DFT results

r2SCAN+rVV10 run on Rb2U2HfTe6 (space group C2/m) finished: states at the Fermi level per eV per atom of its element (U 6d) = 0.048, states at the Fermi level per eV per atom of its element (U 5f) = 0.13, states at the Fermi level per eV per atom of its element (Hf 5d) = 0.064, states at the Fermi level per eV per atom of its element (Te 5s) = 0.00, states at the Fermi level per eV per atom of its element (Te 5p) = 0.014
DFT-r2SCAN run on InAu14Pt (space group #38) finished: states at the Fermi level per eV per atom of its element (Pt 5d) = 0.34, states at the Fermi level per eV per atom of its element (Au 5d) = 0.087, states at the Fermi level per eV per atom of its element (In 5s) = 0.097, states at the Fermi level per eV per atom of its element (In 5p) = 0.47
DFT-r2SCAN run on RhCo3 (space group #221) finished: states at the Fermi level per eV per atom of its element (Co 3d) = 0.72, states at the Fermi level per eV per atom of its element (Rh 4d) = 0.62
DFT-r2SCAN run on GaPt5Ni2Y2 (space group #127) finished: states at the Fermi level per eV per atom of its element (Y 4d) = 0.32, states at the Fermi level per eV per atom of its element (Ni 3d) = 0.88, states at the Fermi level per eV per atom of its element (Pt 5d) = 0.42, states at the Fermi level per eV per atom of its element (Ga 4s) = 0.051, states at the Fermi level per eV per atom of its element (Ga 4p) = 0.57
DFT-r2SCAN run on Pr2Ni5B4 (space group C2/m) finished: states at the Fermi level per eV per atom of its element (Pr 5d) = 0.49, states at the Fermi level per eV per atom of its element (Ni 3d) = 0.52, states at the Fermi level per eV per atom of its element (B 2p) = 0.24
DFT-r2SCAN run on CuCo4Sc (space group #216) finished: states at the Fermi level per eV per atom of its element (Sc 3d) = 0.37, states at the Fermi level per eV per atom of its element (Co 3d) = 0.83, states at the Fermi level per eV per atom of its element (Cu 3d) = 0.14
DFT-r2SCAN run on CoFe9Mn3 (space group #1) finished: states at the Fermi level per eV per atom of its element (Mn 3d) = 0.60, states at the Fermi level per eV per atom of its element (Fe 3d) = 0.53, states at the Fermi level per eV per atom of its element (Co 3d) = 0.27
DFT-r2SCAN run on InPdMgSc (space group #216) finished: states at the Fermi level per eV per atom of its element (Sc 3d) = 1.03, states at the Fermi level per eV per atom of its element (Pd 4d) = 0.30, states at the Fermi level per eV per atom of its element (In 5s) = 0.033, states at the Fermi level per eV per atom of its element (In 5p) = 0.49
DFT-r2SCAN run on Rh2Mg2Si (space group #127) finished: states at the Fermi level per eV per atom of its element (Rh 4d) = 0.48, states at the Fermi level per eV per atom of its element (Si 3p) = 0.42
DFT-r2SCAN run on OsSrBa2O6 (space group #87) finished: states at the Fermi level per eV per atom of its element (Ba 5d) = 0.087, states at the Fermi level per eV per atom of its element (Sr 4d) = 0.10, states at the Fermi level per eV per atom of its element (Os 5d) = 1.75, states at the Fermi level per eV per atom of its element (O 2p) = 0.28
DFT-r2SCAN run on Sc8Ag (space group I4/mmm) finished: states at the Fermi level per eV per atom of its element (Sc 3d) = 0.91, states at the Fermi level per eV per atom of its element (Ag 4d) = 0.044
DFT-r2SCAN run on Ga3Pd2NiMg3 (space group #189) finished: states at the Fermi level per eV per atom of its element (Ni 3d) = 0.40, states at the Fermi level per eV per atom of its element (Pd 4d) = 0.13, states at the Fermi level per eV per atom of its element (Ga 4s) = 0.083, states at the Fermi level per eV per atom of its element (Ga 4p) = 0.44
DFT-r2SCAN run on InPdCa (space group #189) finished: states at the Fermi level per eV per atom of its element (Ca 3d) = 0.43, states at the Fermi level per eV per atom of its element (Pd 4d) = 0.24, states at the Fermi level per eV per atom of its element (In 5s) = 0.071, states at the Fermi level per eV per atom of its element (In 5p) = 0.88
DFT-r2SCAN run on Co2Zr6Sc (space group #71) finished: states at the Fermi level per eV per atom of its element (Sc 3d) = 1.27, states at the Fermi level per eV per atom of its element (Zr 4d) = 1.16, states at the Fermi level per eV per atom of its element (Co 3d) = 0.63
DFT-r2SCAN run on In2CdIrRb (space group #123) finished: states at the Fermi level per eV per atom of its element (Ir 5d) = 0.29, states at the Fermi level per eV per atom of its element (Cd 4d) = 0.002, states at the Fermi level per eV per atom of its element (In 5s) = 0.012, states at the Fermi level per eV per atom of its element (In 5p) = 0.24
DFT-r2SCAN run on La2Ir3PtSn4 (space group P-4m2) finished: states at the Fermi level per eV per atom of its element (La 5d) = 0.64, states at the Fermi level per eV per atom of its element (La 4f) = 0.070, states at the Fermi level per eV per atom of its element (Ir 5d) = 0.57, states at the Fermi level per eV per atom of its element (Pt 5d) = 0.47, states at the Fermi level per eV per atom of its element (Sn 5s) = 0.032, states at the Fermi level per eV per atom of its element (Sn 5p) = 0.34
DFT-r2SCAN run on cubic copper diselenide finished: states at the Fermi level per eV per atom of its element (Cu 3d) = 0.49, states at the Fermi level per eV per atom of its element (Se 4p) = 0.57
DFT-r2SCAN run on zirconium disilicide (space group #180) finished: states at the Fermi level per eV per atom of its element (Zr 4d) = 0.69, states at the Fermi level per eV per atom of its element (Si 3p) = 0.20
DFT-r2SCAN run on Pt2Sc6C (space group #14) finished: states at the Fermi level per eV per atom of its element (Sc 3d) = 0.97, states at the Fermi level per eV per atom of its element (Pt 5d) = 0.13, states at the Fermi level per eV per atom of its element (C 2p) = 0.085
r2SCAN+rVV10 run on La4GePS2 (space group P2/m) finished: states at the Fermi level per eV per atom of its element (La 5d) = 0.38, states at the Fermi level per eV per atom of its element (La 4f) = 0.058, states at the Fermi level per eV per atom of its element (Ge 4s) = 0.001, states at the Fermi level per eV per atom of its element (Ge 4p) = 0.16, states at the Fermi level per eV per atom of its element (P 3p) = 0.053, states at the Fermi level per eV per atom of its element (S 3p) = 0.044
DFT-r2SCAN run on La2Co4Ge3Sb (space group P4mm) finished: states at the Fermi level per eV per atom of its element (La 5d) = 0.48, states at the Fermi level per eV per atom of its element (La 4f) = 0.080, states at the Fermi level per eV per atom of its element (Co 3d) = 0.70, states at the Fermi level per eV per atom of its element (Ge 4s) = 0.028, states at the Fermi level per eV per atom of its element (Ge 4p) = 0.20, states at the Fermi level per eV per atom of its element (Sb 5s) = 0.023
DFT-r2SCAN run on Nb3Ti2Hf2 (space group #166) finished: states at the Fermi level per eV per atom of its element (Hf 5d) = 0.93, states at the Fermi level per eV per atom of its element (Ti 3d) = 1.02, states at the Fermi level per eV per atom of its element (Nb 4d) = 1.18
DFT-r2SCAN run on In6YSr5 (space group #71) finished: states at the Fermi level per eV per atom of its element (Sr 4d) = 0.34, states at the Fermi level per eV per atom of its element (Y 4d) = 0.70, states at the Fermi level per eV per atom of its element (In 5s) = 0.050, states at the Fermi level per eV per atom of its element (In 5p) = 0.44
DFT-r2SCAN run on Sc3PdGa3 (space group C2/m) finished: states at the Fermi level per eV per atom of its element (Sc 3d) = 0.71, states at the Fermi level per eV per atom of its element (Pd 4d) = 0.18, states at the Fermi level per eV per atom of its element (Ga 4s) = 0.015, states at the Fermi level per eV per atom of its element (Ga 4p) = 0.28